Task: estimate the MACE-MPA-0 (machine-learned potential) result for intermetallic RuCu2Ag in P3m1, no. 156.
Answer: unit cell volume 56.40 Å³ and number of atoms in the cell 4